Ti₂TaP₆TeO₂₄ [R3, no. 146] / r²SCAN, harmonic, at constant volume / harmonic heat capacity at 298 K by r2SCAN: 547 J/(mol K)
Nb₂AsP [Pc, no. 7] / PET-OMAD-S (machine-learned potential) / mean linear thermal expansion coefficient at 300 K: 7.219 10⁻⁶/K / mean Grüneisen parameter at 300 K: 1.572 / heat capacity at constant pressure at 300 K: 90.52 J/(mol K) / entropy at 298.15 K: 103.32 J/(mol K)
Sr₂LaSbO₆ [P2₁/c, no. 14] / r²SCAN, harmonic / ratio of the lowest phonon gap's upper edge to its lower (1 if there is no gap) by r2SCAN: 1.03 / zero-point energy by r2SCAN: 54.5 meV per atom / vibrational entropy at 298 K by r2SCAN: 243 J/(mol K)
NiAs-type NbS [P63/mmc], -2.25% uniaxial strain along [11-20] / PBEsol+DMFT / electronic heat capacity coefficient γ: 3.910 mJ/(mol K²)
ZnGeAs₂ [P4̄m2, no. 115] / DFT (r2SCAN) / isochoric heat capacity (50 K): 28.0 J/(mol K) / isochoric heat capacity (100 K): 60.0 J/(mol K) / isochoric heat capacity (200 K): 86.0 J/(mol K) / isochoric heat capacity (298 K): 93.2 J/(mol K) / isochoric heat capacity (600 K): 98.0 J/(mol K) / isochoric heat capacity (1000 K): 99.2 J/(mol K)
NbWGa [I4mm, no. 107] / PBEsol+DMFT / electronic heat capacity coefficient γ: 2.892 mJ/(mol K²)
VSnSe₄ [C2/m, no. 12], on the lattice of VPtSe4 / PBEsol+DMFT / electronic heat capacity coefficient γ: 15.570 mJ/(mol K²)
BaScS₂F [P4/mmm, no. 123] / DFT (r2SCAN) / vibrational entropy (50 K): 17.5 J/(mol K) / vibrational entropy (100 K): 52.5 J/(mol K) / vibrational entropy (200 K): 114.0 J/(mol K) / vibrational entropy (298 K): 157.5 J/(mol K) / vibrational entropy (600 K): 240.5 J/(mol K) / vibrational entropy (1000 K): 303.0 J/(mol K)
half-Heusler TiFeSb, double counting: fixed, bands: pbesol, kelvin: 600 / PBEsol+DMFT at 600 K with a fixed double counting / magnetic ions' share of the states at the poorer edge of the gap by DMFT, taken as 0 if there is no gap or a wide band sets it: 0.00 % / electronic heat capacity coefficient by DMFT: 38.7 mJ/(mol K²)
Al2S2Te [I41md] / DFT (r2SCAN) / lowest optical phonon at the zone centre (negative if imaginary): 59.65 cm⁻¹ / mean linear thermal expansion coefficient at 300 K: 7.978 10⁻⁶/K / mean Grüneisen parameter at 300 K: 0.541 / heat capacity at constant pressure at 300 K: 108.20 J/(mol K) / entropy at 298.15 K: 140.35 J/(mol K)
Ba₂Sr₂Ca [Immm, no. 71] / DFT (r2SCAN) / energy above hull: 49 meV/atom / cohesive energy: 1.92 eV/atom / states at Fermi level: 0.48 per eV per atom / unenhanced Sommerfeld coefficient: 5.60 mJ/(mol K²) / density: 2.86 g/cm³
Y4Ni2Zn3 [P2/m] / r²SCAN+DMFT at 600 K with a fixed double counting / magnetic ions' share of the states at the poorer edge of the gap by DMFT, taken as 0 if there is no gap or a wide band sets it: 0.00 % / electronic heat capacity coefficient by DMFT: 12.6 mJ/(mol K²)
Sc₂Co₃Au₄ [Fmmm, no. 69] / PBEsol+DMFT / electronic heat capacity coefficient γ: 77.031 mJ/(mol K²)
C₁₀H₂₂MgO₂ [C2/c, no. 15] / r²SCAN+rVV10 / isochoric heat capacity (50 K): 66 J/(mol K) / isochoric heat capacity (100 K): 133 J/(mol K) / isochoric heat capacity (200 K): 217 J/(mol K) / isochoric heat capacity (298 K): 287 J/(mol K) / isochoric heat capacity (600 K): 486 J/(mol K) / isochoric heat capacity (1000 K): 640 J/(mol K)
C₈H₈Cl₂CoN₄ [I4₁22, no. 98] / r²SCAN+rVV10 / vibrational entropy (50 K): 32 J/(mol K) / vibrational entropy (100 K): 92 J/(mol K) / vibrational entropy (200 K): 196 J/(mol K) / vibrational entropy (298 K): 281 J/(mol K) / vibrational entropy (600 K): 494 J/(mol K) / vibrational entropy (1000 K): 708 J/(mol K)
CrMnB₂ [Amm2, no. 38] / DFT (r2SCAN) / energy above hull: 11 meV/atom / cohesive energy: 5.21 eV/atom / states at Fermi level: 0.30 per eV per atom / unenhanced Sommerfeld coefficient: 2.80 mJ/(mol K²) / density: 6.37 g/cm³